{"compound": "Ni₃S", "space_group": "C2/m, #12", "method": "PBEsol+DMFT", "electronic heat capacity coefficient γ [mJ/(mol K²)]": 15.208}
{"compound": "anti-CdI2-type Ti2O", "space_group": "P-3m1", "system": "+4.5% shear strain between [0001] and [1-100]", "method": "PBEsol+DMFT", "electronic heat capacity coefficient γ [mJ/(mol K²)]": 3.057}
{"compound": "CdI2-type VTe₂", "system": "-4.5% isotropic strain within the (0001) plane", "method": "PBEsol+DMFT", "electronic heat capacity coefficient γ [mJ/(mol K²)]": 16.548}
{"compound": "Al₄PtCo₂", "space_group": "Imm2, #44", "method": "PBEsol+DMFT", "electronic heat capacity coefficient γ [mJ/(mol K²)]": 10.829}